Calculated properties

Formula, Symmetry, Functional, Result
KLi2CeBr6, "R3, No. 146", r²SCAN+U, minimum lithium–bromine bond distance d_min 2.68 Å; minimum cerium–bromine bond distance d_min 2.93 Å; minimum potassium–bromine bond distance d_min 3.18 Å
LaRhGa2Si, Imm2, DFT-r2SCAN, minimum rhodium–silicon bond distance d_min 2.44 Å; minimum gallium–silicon bond distance d_min 2.50 Å; nearest-neighbour spacing d(Ga–Ga) 2.52 Å; minimum lanthanum–gallium bond distance d_min 3.21 Å
Bi2Sb2S3, "R-3m, No. 166", r²SCAN+rVV10, minimum bismuth–sulfur bond distance d_min 2.75 Å; nearest-neighbour spacing d(Sb–Sb) 2.86 Å
HfZrSi, "Ima2, No. 46", DFT-r2SCAN, nearest-neighbour spacing d(Si–Si) 2.62 Å; minimum hafnium–silicon bond distance d_min 2.81 Å; minimum zirconium–silicon bond distance d_min 2.81 Å
MnNiRh3, "Pnma, No. 62", DFT-r2SCAN, minimum nickel–rhodium bond distance d_min 2.56 Å; minimum manganese–rhodium bond distance d_min 2.60 Å
Sr2MgZn4Sn3, "P-4m2, No. 115", DFT-r2SCAN, minimum zinc–tin bond distance d_min 2.65 Å; minimum magnesium–zinc bond distance d_min 2.78 Å; minimum strontium–tin bond distance d_min 3.43 Å
ordered Rb0.5Li0.5Br, "Cmcm, No. 63", r²SCAN+rVV10, minimum lithium–bromine bond distance d_min 2.49 Å; minimum rubidium–bromine bond distance d_min 3.43 Å
Sn4Se3S2, "C2/m, No. 12", r²SCAN+rVV10, minimum tin–sulfur bond distance d_min 2.68 Å; minimum tin–selenium bond distance d_min 2.82 Å
CaFe2Si2B, P4/mmm, DFT-r2SCAN, minimum iron–boron bond distance d_min 1.99 Å; minimum iron–silicon bond distance d_min 2.41 Å; minimum calcium–boron bond distance d_min 2.62 Å
TlPu3F10, "C2/m, No. 12", DFT-r2SCAN, minimum plutonium–fluorine bond distance d_min 2.28 Å; minimum thallium–fluorine bond distance d_min 2.83 Å
Hf4Fe3Pd, "Pmmm, No. 47", DFT-r2SCAN, minimum hafnium–iron bond distance d_min 2.66 Å; minimum hafnium–palladium bond distance d_min 2.78 Å
HfZr2TiN4, "P2/m, No. 10", DFT-r2SCAN, minimum titanium–nitrogen bond distance d_min 2.20 Å; minimum hafnium–nitrogen bond distance d_min 2.22 Å; minimum zirconium–nitrogen bond distance d_min 2.27 Å
KNp2I6, "P-31m, No. 162", r²SCAN+rVV10, minimum neptunium–iodine bond distance d_min 3.16 Å; minimum potassium–iodine bond distance d_min 3.44 Å
TmRu2, "P6_3/mmc, No. 194", DFT-r2SCAN, nearest-neighbour spacing d(Ru–Ru) 2.52 Å; minimum thulium–ruthenium bond distance d_min 3.05 Å
Zn2CoPoO6, "C2/c, No. 15", r²SCAN+U, minimum zinc–oxygen bond distance d_min 1.93 Å; minimum polonium–oxygen bond distance d_min 2.04 Å; minimum cobalt–oxygen bond distance d_min 2.05 Å
YAg3, "Pmmn, No. 59", DFT-r2SCAN, nearest-neighbour spacing d(Ag–Ag) 2.89 Å; minimum yttrium–silver bond distance d_min 3.01 Å
CoRhIr2, I4/mmm, DFT-r2SCAN, minimum cobalt–iridium bond distance d_min 2.66 Å; minimum rhodium–iridium bond distance d_min 2.66 Å
TaRu5Ga4, "P4/mmm, No. 123", DFT-r2SCAN, minimum ruthenium–gallium bond distance d_min 2.57 Å; minimum tantalum–ruthenium bond distance d_min 2.66 Å
Ti5AuGa4, "P4/mmm, No. 123", DFT-r2SCAN, minimum titanium–gallium bond distance d_min 2.78 Å; nearest-neighbour spacing d(Au–Au) 2.82 Å
C16H16Cl4N2O6U, "P-1, No. 2", r²SCAN+rVV10, minimum hydrogen–oxygen bond distance d_min 1.02 Å; minimum nitrogen–hydrogen bond distance d_min 1.03 Å; minimum hydrogen–carbon bond distance d_min 1.08 Å; minimum carbon–oxygen bond distance d_min 1.23 Å; nearest-neighbour spacing d(C–C) 1.34 Å; minimum uranium–oxygen bond distance d_min 1.77 Å
NdPd2O4, "I4_1/a, No. 88", DFT-r2SCAN, minimum palladium–oxygen bond distance d_min 2.00 Å; minimum neodymium–oxygen bond distance d_min 2.43 Å
Ni(NH3)4(NO2)2, "C2/m, No. 12", r²SCAN+U+rVV10, minimum nitrogen–hydrogen bond distance d_min 1.02 Å; minimum oxygen–nitrogen bond distance d_min 1.24 Å; minimum nickel–nitrogen bond distance d_min 2.10 Å
Mg11Co2, I-43m, DFT-r2SCAN, minimum magnesium–cobalt bond distance d_min 2.82 Å; nearest-neighbour spacing d(Mg–Mg) 2.88 Å
MgNi2Sn, "Fm-3m, No. 225", DFT-r2SCAN, minimum magnesium–nickel bond distance d_min 2.65 Å; minimum nickel–tin bond distance d_min 2.65 Å
dinitrogen monoxide (N2O), "Pnma, No. 62", r²SCAN+rVV10, nearest-neighbour spacing d(N–N) 1.13 Å; minimum nitrogen–oxygen bond distance d_min 1.18 Å
Y2Fe15Al2, "R-3m, No. 166", DFT-r2SCAN, nearest-neighbour spacing d(Fe–Fe) 2.45 Å; nearest-neighbour spacing d(Al–Al) 2.59 Å; minimum yttrium–iron bond distance d_min 3.04 Å
Ta3CP, "Cmcm, No. 63", DFT-r2SCAN, minimum tantalum–carbon bond distance d_min 2.12 Å; minimum tantalum–phosphorus bond distance d_min 2.48 Å
NaMgMn2O4, P-1, r²SCAN+U, minimum manganese–oxygen bond distance d_min 1.93 Å; minimum magnesium–oxygen bond distance d_min 2.09 Å; minimum sodium–oxygen bond distance d_min 2.29 Å
Ta2RhSe6, "C2/m, No. 12", r²SCAN+rVV10, minimum rhodium–selenium bond distance d_min 2.43 Å; minimum tantalum–selenium bond distance d_min 2.59 Å
KBa2LaF8, "I-4m2, No. 119", DFT-r2SCAN, minimum lanthanum–fluorine bond distance d_min 2.45 Å; minimum barium–fluorine bond distance d_min 2.66 Å; minimum potassium–fluorine bond distance d_min 2.72 Å
LaMgNi2Ga2, "P-3m1, No. 164", DFT-r2SCAN, minimum nickel–gallium bond distance d_min 2.45 Å; minimum magnesium–nickel bond distance d_min 2.62 Å; minimum lanthanum–gallium bond distance d_min 3.20 Å
C6H3ClN2O4, "P2_1/c, No. 14", r²SCAN+rVV10, minimum carbon–hydrogen bond distance d_min 1.08 Å; minimum oxygen–nitrogen bond distance d_min 1.22 Å; nearest-neighbour spacing d(C–C) 1.38 Å; minimum carbon–chlorine bond distance d_min 1.72 Å